Simulation summary

| compound | space group | theory | result |
|---|---|---|---|
| TiPdPt6 | C2/m | r2SCAN meta-GGA | unit-cell volume 243.0 Å³; number of formula units Z 2 |
| tetragonal AuPd4Ca2Sb3 | P-4m2 | r2SCAN meta-GGA | unit-cell volume 217.9 Å³; number of formula units Z 1; volume per atom 21.79 Å³ |
| wurtzite HgSe | P63mc | PET-OMAD-S (machine-learned potential) | unit-cell volume (4 atoms) 115.3 Å³ |
| orthorhombic Rh3Fe2Si | Cmmm | r2SCAN meta-GGA | unit-cell volume (24 atoms) 314.2 Å³ |